Sc₃La₂ in R-3m, #166 was studied in r²SCAN, where its interband ε2 (3 eV) equals 9.5 and its interband ε2 (5 eV) equals 4.0. Al₄CoPr in Pmma, #51 was studied in r²SCAN, where its reflectance (450 nm) equals 52 %, its reflectance (550 nm) equals 53 %, its reflectance (633 nm) equals 55 % and its reflectance (650 nm) equals 56 %.